Y3LuCo4C4 (space group I-42m) by hybrid DFT (HSE06) (remark: doubtful) -> formation energy from the elements -0.38 eV/atom
Ir7TlW2 (space group I4/mmm, no. 139) by DFT (r2SCAN) -> formation energy from the elements -0.17 eV/atom
Ba3O20Si4TeZn6 (space group C2/m, no. 12) by DFT (r2SCAN) -> formation energy from the elements -2.45 eV/atom
Na2ThAs2 (space group P-3m1) by r²SCAN+rVV10 -> formation energy from the elements -1.03 eV/atom
Ir6NbW (space group P4/mmm, no. 123) by DFT (r2SCAN) -> formation energy from the elements -0.50 eV/atom
P3SeU4 (space group Pmmm, no. 47) by DFT (r2SCAN) -> formation energy from the elements -1.38 eV/atom
AlSc3Zn3 (space group Imm2, no. 44) by DFT (r2SCAN) -> formation energy from the elements -0.39 eV/atom
Ca3Ge2Li2Se2Te4 (space group R-3m, no. 166) by r²SCAN+rVV10 -> formation energy from the elements -1.23 eV/atom
HfPd2 (space group Fddd, no. 70) by BEEF-vdW -> formation energy from the elements -0.77 eV/atom
Ag4Cu3Al (space group I4/mmm) by LAK (remark: doubtful: it includes the strain energy of another functional's geometry) -> formation energy from the elements 0.14 eV/atom
BeSSeTeZn2 (space group Cm, no. 8) by hybrid DFT (HSE06) -> formation energy from the elements -0.76 eV/atom
Sc6MnAs2 (space group P-62m) by DFT (r2SCAN) -> formation energy from the elements -0.74 eV/atom
TlHgNO3Cl2 (space group P63/mmc) by DFT (r2SCAN) -> formation energy from the elements -0.67 eV/atom
CuMgSn2 (space group Cmcm, no. 63) by PET-OMat-S (machine-learned potential) -> formation energy from the elements -0.03 eV/atom
GeMn4Se8 (space group F-43m, no. 216) by DFT (r2SCAN) -> formation energy from the elements -0.62 eV/atom
K5PuO6 (space group C2/m) by r²SCAN+U -> formation energy from the elements -2.10 eV/atom
ordered ZnSe0.125Te0.875 (space group Pmm2, no. 25) by PET-OMat-S (machine-learned potential) -> formation energy from the elements -0.50 eV/atom
O5VW (space group C2/c, no. 15) by DFT (PBEsol) -> formation energy from the elements -2.26 eV/atom
AlNaSi (space group P-6m2, no. 187) by WC -> formation energy from the elements 0.03 eV/atom
AlBa3S5 (space group I4/mcm, no. 140) by r²SCAN+rVV10 -> formation energy from the elements -1.99 eV/atom
AmCs4O5 (space group I4, no. 79) by DFT (r2SCAN) -> formation energy from the elements -1.85 eV/atom
Hg2NiPoO6 (space group R-3) by r²SCAN+U -> formation energy from the elements -0.72 eV/atom
MnCuAuGa (space group F-43m) by DFT (r2SCAN) -> formation energy from the elements -0.16 eV/atom
FeGaU (space group P-62m, no. 189) by PET-OMat-S (machine-learned potential) -> formation energy from the elements -0.23 eV/atom